{"compound": "Rb2UTe4", "space_group": "I4/mmm", "method": "r2SCAN+rVV10", "density of states at the Fermi level [per eV per atom]": 0.24}
{"compound": "W2TeSeS2", "space_group": "P3m1", "method": "r2SCAN+rVV10 shifted to the HSE06 gap", "refractive index extrapolated to infinite wavelength": 3.66, "electronic dielectric constant": 13.4, "n at 589 nm": 4.05, "long-wavelength refractive-index anisotropy": 0.815, "Δn at 589 nm": 0.900, "direct absorption onset at α = 1 μm⁻¹ [eV]": 1.18}
{"compound": "rhombohedral LiPaF6", "space_group": "R-3, No. 148", "method": "HSE06 hybrid DFT", "computed electronic band gap [eV]": 6.7}
{"compound": "In4Se3", "space_group": "Pnnm", "system": "temperature: 600, bands: hse06, carriers: electrons, doping: 19", "method": "phonons at Γ and the response to a field (r2SCAN+rVV10)", "DC dielectric constant specified in the AMSET settings": 27.3, "effective PO phonon energy ħω_PO [meV]": 15}